Hf2CoSb (P21/m)
functional: PBEsol+DMFT
largest lasting moment of a d shell in the paramagnet: 0.112 μB
largest instantaneous moment of a d shell: 1.442 μB
mass enhancement of the quasiparticles: 1.121

inverse Heusler Mn2CoGe (F-43m), -1.5% biaxial strain in the (001) plane
functional: PBEsol+DMFT
largest lasting moment of a d shell in the paramagnet: 2.736 μB
largest instantaneous moment of a d shell: 3.071 μB